| Crystal | Symmetry | Functional | Result |
|---|---|---|---|
| CaGe₂Ru₂ | #139 | DFT (r2SCAN) | unit-cell volume 180.5 Å³; number of formula units Z 2 |
| Cd₆Mg₄S₃SeTe₆ | #5 | DFT (r2SCAN) | unit cell volume 1231 Å³; number of atoms in the cell 40; volume per atom 30.79 Å³ |
| RhSi₂Zn | #129 | DFT-LDA | volume of the conventional unit cell 112.2 Å³; number of formula units Z 2 |
| CrNaP₂S₆ | #14 | DFT (r2SCAN) | conventional cell volume (Z = 4) 919.6 Å³ |
| Cu₆S₈SnW | #216 | DFT (r2SCAN) | unit cell volume (Z = 4) 1262 Å³ |
| ordered InP₀.₂₅As₀.₇₅ | #115 | GFN1-xTB (tight binding) | volume of the unit cell (8 atoms) 221.4 Å³ |
| HfMo₄N₆Zr | #164 | DFT (PBE) | cell volume V 129.3 Å³; number of formula units Z 1 |
| SbTa₂Ti₃ | #123 | DFT (PBEsol) | unit cell volume (6 atoms) 104.4 Å³; volume per atom 17.40 Å³ |
| GaK₂NaP₂ | #72 | DFT (r2SCAN) | unit cell volume 608.6 Å³; number of atoms in the cell 24 |
| V3Fe2SiN | Fd-3m | DFT (r2SCAN) | cell volume V (Z = 16) 1224 Å³ |
| CoFePt₆ | #225 | DFT (PBEsol) | cell volume 454.2 Å³; number of atoms in the cell 32 |
| YTc4Si2 | Cmmm | DFT (PBEsol) | volume of the conventional unit cell 223.6 Å³; number of formula units Z 2 |
| AlCuNiTi | #216 | PET-OMAD-S (machine-learned potential) | unit cell volume (16 atoms) 204.3 Å³; volume per atom 12.77 Å³ |
| Cu₂MgSc | #225 | hybrid DFT (HSE06) | unit cell volume 263.8 Å³; number of atoms in the cell 16 |
| InO₆Sc₃ | #148 | DFT (PBEsol) | unit cell volume (hexagonal axes) 376.4 Å³; number of formula units Z 3 |
| CoBe2B | Pnma | DFT (r2SCAN) | cell volume V 121.4 Å³; number of formula units Z 4 |
| I₆Li₂Pd | #139 | DFT (PBEsol) | volume of the unit cell (Z = 2) 603.3 Å³ |
| C5H8Se3 | C2/c | rVV10 | volume of the conventional unit cell (Z = 4) 819.4 Å³ |
| BaF₆Sn | #166 | DFT (r2SCAN) | cell volume (hexagonal axes, Z = 3) 363.1 Å³ |
| Ag₃Sn₄ | #12 | DFT (r2SCAN) | volume of the unit cell 328.3 Å³; number of atoms in the cell 14 |
| Nb₂Se₅ | #6 | r²SCAN+rVV10 | cell volume V (56 atoms) 1254 Å³ |
| AgAl₂CuSe₂Te₂ | #1 | SG4 | unit-cell volume (8 atoms) 201.9 Å³; volume per atom 25.24 Å³ |
| PbSe₂Te₂Zn₃ | #38 | DFT-LDA | unit cell volume 424.5 Å³; number of formula units Z 2 |
| Fe₄NaNb₃O₁₂ | #1 | r²SCAN+U | conventional cell volume 255.2 Å³; number of atoms in the cell 20 |